| compound | space group | case | theory | remark | result |
|---|---|---|---|---|---|
| Ti-Al compound TiAl5 | P6_322 | - | r2SCAN | - | width of the photon-energy range with hyperbolic dispersion 0.00 eV; avg. Im ε_inter for λ from 800 to 2500 nm 58 |
| Bi8Ti4O21 | C2 | - | r2SCAN | - | ⟨V_Bader⟩(Bi) 17.3 Å3; ⟨V_Bader⟩(Ti) 7.1 Å3; ⟨V_Bader⟩(O) 13.0 Å3 |
| Y3Ag3ZrTe8 (yttrium silver zirconium telluride) | R-3m | - | r2SCAN | - | average volume per atom 30.8 Å3/atom |
| Ca-Au-Sn compound Ca3Au7Sn4 | Imm2 | tin-119 Mössbauer spectra | r2SCAN | - | average isomer shift relative to CaSnO3 or SnO2 1.90 mm/s |
| CF5NS2 | P-1 | at 2 GPa | OFR2 | - | calculated band gap Eg 3.19 eV |
| Ac3Cu2CmO8 | P4mm | - | r²SCAN+U | - | Cu-3d N(EF) per eV per Cu atom 0.15; Ac-6d N(EF) per eV per Ac atom 0.007; Ac-5f N(EF) per eV per Ac atom 0.006; Cm-6d N(EF) in states per eV per Cm atom 0.047; Cm-5f N(EF) in states per eV per Cm atom 1.32; O-2p N(EF) per eV per O atom 0.12 |
| a-Sn–Si–Zn–O (27.1 at.% Sn, 4.5 at.% Si, 2.7 at.% Zn and 65.8 at.% O) | - | - | r²SCAN with HSE06's shift | a learned potential made the glass | index of refraction (n) for 633 nm light 1.989 |
| Mg-Pd-In compound Mg3Pd2In2 | R-3m | - | r2SCAN | - | average volume per atom 19.2 Å3/atom |
| LiNbO3-type FeScO3 | R3c | at 300 K | r²SCAN+U | - | lattice thermal conductivity κL in the a direction 12 W/m·K; κph ∥ b 12 W/m·K; lattice thermal conductivity along the c axis 12 W/m·K |
| Sb2Te3 on SnSe2 | - | - | r²SCAN+rVV10 with HSE06 band edges | unreliable, as it has next to no gap | barrier height for electrons going from the bottom layer to the top layer 0.429 eV |
| Rb5Pu3O12 | P-62m | - | r2SCAN | - | modulus of the Pu atomic spin moment with SO coupling 1.49 μB; net spin moment with SOC 4.61 μB per formula unit |
| TmPtSi (thulium platinum silicide) | Pnma | - | r2SCAN | metallic, and in good metals electrons carry most of the heat | Pugh's ratio B/G 2.11; longitudinal elastic wave velocity (vl) 4.49 km/s; transverse sound velocity 2.42 km/s; average speed of sound 2.70 km/s; Debye temperature θD 307 K; amorphous limit of the lattice thermal conductivity 0.76 W/m·K |
| Cu-Sn compound Cu3Sn | P6_3/mmc | neutral missing Cu atom, Cu-rich | r2SCAN | - | formation energy 0.35 eV |
| Ra3CoO5 (radium cobalt oxide) | I4/mcm | - | r²SCAN+U | - | maximum sphere-projected spin moment 2.95 μB |
| Ca4MgSe5 | R-3m | - | r²SCAN+rVV10 | - | specific heat capacity at constant volume cV (T = 298 K) 0.408 J/(g K) |
| cubic ZrO2(111) with a Cu2MgSiSe4(110) overlayer | - | - | r²SCAN+rVV10 | - | W_sep 0.556 J/m²; shortest distance across the interface 1.93 Å; interface dipole 0.493 eV |
| a-SiC:H (43 at.% Si, 49 at.% C and 8 at.% H, mass density 2.507 g cm⁻³) | - | - | r2SCAN | a learned potential made the glass | static k value 10.4 |
| Ba2La4CuPtO10 | Cmmm | - | r²SCAN+U | not an altermagnet | current spin polarization along the optimal direction 0.00 %; maximum altermagnetic splitting ΔE_max 0.00 eV; avg. altermagnetic splitting ΔE_avg 0.000 eV |
| Al3As2Sb | Pmn2_1 | - | HSEsol | - | calculated band gap Eg 1.26 eV |
| La12SnGe4S28 | P1 | - | HSE06 | - | calculated band gap Eg 2.36 eV |
| La-Ru-Al compound La3Ru3Al | Cmcm | - | r2SCAN | - | avg. Im ε_inter for λ from 800 to 2500 nm 40 |
| V6O5F19 | Cm | - | r²SCAN+U+rVV10 | - | C11 73.2 GPa; C12 13.3 GPa; C13 27.6 GPa; C22 31.4 GPa; C23 16.1 GPa; C33 93.6 GPa |
| SrCuAs | P63/mmc | holes | HSE06+SOC | - | maximum power factor divided by relaxation time at 300 K with a Seebeck coefficient magnitude of at least 100 μV/K 3.5 ×10¹⁰ W/(m K² s) |
| HgMoO4 (mercury molybdenum oxide) | C2/c | +2.4% uniaxial strain along [100], other dimensions held | WC | - | energy difference ΔE with respect to the unstrained lattice 5.514 meV atom⁻¹; uniaxial tensile stress (negative in compression) 5.442 GPa |